Computed values

[r2SCAN with HSE06 band edges] Ca₄TiN₄ [P-1, triclinic], titanium-site vacancy: unpaired electrons (charge +4) = 0.00, unpaired electrons (charge +3) = 1, unpaired electrons (charge +2) = 0.00, unpaired electrons (charge +1) = 1, unpaired electrons (charge 0) = 0.00, unpaired electrons (charge -1) = 1
[r2SCAN with HSE06 band edges] Ag₂MgSiS₄ [I-4, tetragonal], silver on the magnesium site (remark: further charges may be stable): unpaired electrons (charge 0) = 1, unpaired electrons (charge -1) = 0.00
[r2SCAN with HSE06 band edges] c-Si, substitutional copper: unpaired electrons (charge 0) = 1, unpaired electrons (charge -1) = 0.00, unpaired electrons (charge -2) = 1
[r2SCAN with HSE06 band edges] ZnTi(BO₃)₂ [P2₁/c, monoclinic], zinc on the titanium site (remark: further charges may be stable): unpaired electrons (charge -1) = 1, unpaired electrons (charge -2) = 0.00
[r2SCAN+rVV10 with HSE06 band edges] YCuTe2 [P3m1], interstitial Y (remark: further charges may be stable): unpaired electrons (charge +3) = 0.00, unpaired electrons (charge +2) = 1, unpaired electrons (charge +1) = 0.00
[r2SCAN+rVV10 with HSE06 band edges] rocksalt SrTe, sodium-for-strontium substitution (remark: further charges may be stable): unpaired electrons (charge 0) = 1, unpaired electrons (charge -1) = 0.00
[r2SCAN with HSE06 band edges] ordered Mg₀.₇₅Zn₀.₂₅O [P-43m, cubic], lithium-for-zinc substitution (remark: further charges may be stable): unpaired electrons (charge 0) = 1, unpaired electrons (charge -1) = 0.00
[r2SCAN+rVV10 with HSE06 band edges] CsGaSe₃ [P2₁/c, monoclinic], cesium-site vacancy (remark: further charges may be stable): unpaired electrons (charge 0) = 1, unpaired electrons (charge -1) = 0.00
[r2SCAN with HSE06 band edges] ZnInGaO4 [R3m], V on Zn's site (remark: further charges may be stable): unpaired electrons (charge +3) = 0.00, unpaired electrons (charge +2) = 1, unpaired electrons (charge +1) = 2
[r2SCAN with HSE06 band edges] KH₃Se₂O₈ [P2₁/c, monoclinic], fluorine-for-oxygen substitution, Wyckoff 4e, x = 0.38, y = 0.22, z = 0.88: unpaired electrons (charge +1) = 0.00, unpaired electrons (charge 0) = 1, unpaired electrons (charge -1) = 0.00
[r2SCAN with HSE06 band edges] alpha-Si₃N₄, carbon in an interstitial position: unpaired electrons (charge +2) = 0.00, unpaired electrons (charge +1) = 1, unpaired electrons (charge 0) = 0.00, unpaired electrons (charge -2) = 0.00
[r2SCAN+rVV10 with HSE06 band edges] Ga₂TeS₄ [I4/m, tetragonal], bromine-for-sulfur substitution (remark: further charges may be stable): unpaired electrons (charge +1) = 0.00, unpaired electrons (charge 0) = 1, unpaired electrons (charge -1) = 0.00
[r2SCAN with HSE06 band edges] Ba2TiSi2O8 [P4bm], Ti on Si's site (remark: further charges may be stable): unpaired electrons (charge +2) = 0.00, unpaired electrons (charge +1) = 1, unpaired electrons (charge 0) = 0.00, unpaired electrons (charge -1) = 1
[r2SCAN with HSE06 band edges] CaMgP₂O₇ [P-1, triclinic], magnesium on the calcium site: unpaired electrons (charge +1) = 1, unpaired electrons (charge 0) = 0.00
[r2SCAN with HSE06 band edges] CaAgScS₃ [P2₁/m, monoclinic], iron-for-scandium substitution: unpaired electrons (charge 0) = 5, unpaired electrons (charge -1) = 4, unpaired electrons (charge -2) = 3
[r2SCAN+rVV10 with HSE06 band edges] Ba₄Bi₂O [I4mm, tetragonal], oxygen on the bismuth site, Wyckoff site 2a, x = 0, y = 0, z = 0.53: unpaired electrons (charge +1) = 0.00, unpaired electrons (charge 0) = 1
[r2SCAN+rVV10 with HSE06 band edges] SnS₂ [R-3m, rhombohedral], sulfur on the tin site, Wyckoff site 3a, x = 0, y = 0, z = 0: unpaired electrons (charge +2) = 0.00, unpaired electrons (charge +1) = 1, unpaired electrons (charge 0) = 0.00
[r2SCAN+rVV10 with HSE06 band edges] CuTiPSe₅ [P-1, triclinic], arsenic-for-selenium substitution, 2i site at (0.09, 0.08, 0.29) (remark: further charges may be stable): unpaired electrons (charge +1) = 0.00, unpaired electrons (charge 0) = 1
[r2SCAN with HSE06 band edges] kesterite Cu₂ZnSnS₄, tin on the zinc site (remark: further charges may be stable): unpaired electrons (charge +2) = 0.00, unpaired electrons (charge +1) = 1, unpaired electrons (charge 0) = 0.00
[r2SCAN with HSE06 band edges] Ca₃Al₂P₄ [C2/c, monoclinic], calcium-site vacancy, 8f (0.12, 0.37, 0.97): unpaired electrons (charge -1) = 1, unpaired electrons (charge -2) = 0.00
[r2SCAN with HSE06 band edges] Ca3(BO3)2 [R-3c], Ge on B's site (remark: further charges may be stable): unpaired electrons (charge +1) = 0.00, unpaired electrons (charge 0) = 1, unpaired electrons (charge -1) = 0.00
[r2SCAN with HSE06 band edges] YSnF7 [P21/c], interstitial F: unpaired electrons (charge +1) = 0.00, unpaired electrons (charge 0) = 1, unpaired electrons (charge -1) = 0.00
[r2SCAN with HSE06 band edges] ordered Ba₀.₅Ca₀.₅Ga₂O₄ [Imm2, orthorhombic], calcium on the barium site: unpaired electrons (charge +1) = 1, unpaired electrons (charge 0) = 0.00
[r2SCAN with HSE06 band edges] Y₄GeO₈ [Pnma, orthorhombic], antimony-for-germanium substitution: unpaired electrons (charge +1) = 0.00, unpaired electrons (charge 0) = 1, unpaired electrons (charge -1) = 0.00